Computed values

When a (110) slab of NbCoNiAl (F-43m, no. 216) (d_slab = 6.3 Å) is calculated with HSE06 hybrid DFT (remark: doubtful), the workfunction is 4.55 eV.
When Ra3CdNb2O9 (P-3m1, no. 164) is calculated with r2SCAN shifted to the HSE06 gap, the no(589 nm) is 2.18 and the refractive index n in the crystallographic c direction at λ = 589 nm is 2.16.
We ran r2SCAN+rVV10 on rhombohedral Bi3Se4 (0001) grown on orthorhombic YSi (010) and found that its work of separation is 1.85 J/m^2, its shortest film–substrate distance is 2.88 angstrom and its CPD is 2.25 eV.
We ran r2SCAN+rVV10 on Pnma NaMgF3(010) on Fm-3m HfO2(110) and found that its work of separation is 1.33 J/m^2, its shortest film–substrate distance is 1.99 angstrom and its interface dipole is 0.15 eV.
We ran r2SCAN+rVV10 with HSE06 band edges on a Fe atom occupying a Zn lattice site in ZnInAsTe (R3m, no. 160) (remark: further charges may be stable) and found that its zero-phonon line for electron capture in charge state +1 is 0.74 eV, its E_rel (e⁻ capture at q = +1) is 0.09 eV, its emission maximum assuming radiative electron capture by a center of charge +1 is 0.65 eV and its PL FWHM (300 K, electron capture, initial charge +1) is 0.16 eV.
We ran r2SCAN meta-GGA on Cr2CoNi6 (Fmmm, no. 69) and found that its average Bader volume of Cr is 10.0 Å3, its average Bader volume of Co is 11.1 Å3 and its average Bader volume of Ni is 11.3 Å3.
When Sn5TeS4 (C2/m, no. 12) is calculated with HSE06 with spin–orbit coupling, the Seebeck coefficient S (undoped, DOS scattering, 900 K) is 38 μV/K.
We ran HSE06 hybrid DFT on ZnGaAlF6 (P312, no. 149) and found that its calculated minimum direct band gap is 5.72 eV and its calculated Eg (with SOC) is 5.53 eV.